First-principles data

Calculations on CdI2-type platinum dioxide with r2SCAN meta-GGA yield a unit-cell volume (Z = 1) of 36.03 Å³.
With r2SCAN+rVV10, we obtain for LiAg3Br4 [P-43m] a unit-cell volume (Z = 1) of 225.7 Å³ and a volume per atom of 28.21 Å³.
With GGA-PBE, we obtain for TiGe3O8 [Immm] a unit-cell volume (24 atoms) of 240.4 Å³.
With SevenNet-0 (machine-learned potential), we obtain for trigonal Ba2 Cd2 O2 Se1 Te1 [P3m1, trigonal] a unit cell volume of 222.8 Å³ and a number of atoms in the cell of 8.
Calculations on ScVMoO7 [P21/c] with r2SCAN+rVV10 yield a volume of the conventional unit cell of 596.4 Å³ and a number of atoms in the cell of 40.
With r2SCAN meta-GGA, we obtain for tetragonal Ba1 F1 Na2 O4 V1 [I4/mcm, tetragonal] a unit cell volume (Z = 4) of 513.7 Å³.
Calculations on orthorhombic lithium zinc silicate (Li2ZnSiO4) [Pmn2_1, orthorhombic] with HSE06 hybrid DFT yield a conventional cell volume of 162.1 Å³ and a number of formula units Z of 2.
With r2SCAN meta-GGA, we obtain for rhombohedral ordered Mg0.8Hg0.2S [R3m, rhombohedral] a unit cell volume (hexagonal axes, 30 atoms) of 700.1 Å³.
With GGA-PBEsol, we obtain for trigonal Ca1 P2 Zn2 [P-3m1, trigonal] a cell volume V of 92.66 Å³ and a number of formula units Z of 1.
Calculations on monoclinic gallium dibromide (GaBr2) [C2/m, monoclinic] with r2SCAN+rVV10 yield a cell volume V of 376.5 Å³ and a number of atoms in the cell of 12.
Calculations on Ba2AgN [R3m] with PET-OMat-S (machine-learned potential) yield a conventional cell volume (hexagonal axes) of 363.0 Å³ and a number of formula units Z of 3.
Calculations on tetragonal Ag1 La1 O1 Se1 [P4/nmm, tetragonal] with GGA-PBEsol yield a conventional cell volume of 153.2 Å³, a number of formula units Z of 2 and a volume per atom of 19.16 Å³.
Calculations on orthorhombic Co2 Pd2 Pt3 [Imm2, orthorhombic] with PET-OMat-S (machine-learned potential) yield a unit cell volume of 201.1 Å³ and a number of atoms in the cell of 14.
Calculations on tetragonal Al1 Cr1 S4 Zn1 [P4_122, tetragonal] with r2SCAN meta-GGA yield a volume of the conventional unit cell (28 atoms) of 500.6 Å³.
With r2SCAN+rVV10, we obtain for orthorhombic Ca1 Ge2 Ni1 [Cmcm, orthorhombic] a cell volume (16 atoms) of 288.0 Å³.
With MACE-MPA-0 (machine-learned potential), we obtain for MnP [P63/mmc] (remark: not the ground state; doubtful: it relaxed to a cell whose proportions differ from the given one's by over 8%) a cell volume of 45.25 Å³ and a number of formula units Z of 2.
With GGA-PBEsol, we obtain for orthorhombic Al7 Si17 Ti12 [Amm2, orthorhombic] a conventional cell volume of 1036 Å³ and a number of formula units Z of 2.
Calculations on monoclinic As1 Ge1 N3 [P2_1, monoclinic] with r2SCAN meta-GGA yield a unit cell volume of 132.7 Å³ and a number of formula units Z of 2.
With r2SCAN meta-GGA, we obtain for U5ON3 [P3m1] a volume of the unit cell (Z = 1) of 135.4 Å³.
With HSE06 hybrid DFT, we obtain for tetragonal B1 Cu2 In1 Se4 [I-4, tetragonal] a unit cell volume (Z = 2) of 332.8 Å³.
Calculations on ScAg4 [I4/m] with PET-OMat-S (machine-learned potential) yield a cell volume of 182.2 Å³ and a number of formula units Z of 2.
Calculations on tetragonal magnesium telluride (MgTe) [P4/nmm, tetragonal] with r2SCAN+rVV10 yield a volume of the unit cell (Z = 2) of 125.7 Å³ and a volume per atom of 31.42 Å³.
With r2SCAN meta-GGA, we obtain for BaCa4Cu2N4 [P4/ncc] a cell volume V (Z = 4) of 840.8 Å³.
Calculations on monoclinic K3 O6 Sb1 V2 [C2/m, monoclinic] with PBE+U yield a unit cell volume (Z = 2) of 335.3 Å³ and a volume per atom of 13.97 Å³.